Computed values

DFT-PBEsol predicts that YNiSi in P4/nmm has a unit cell volume (6 atoms) of 103.5 Å³.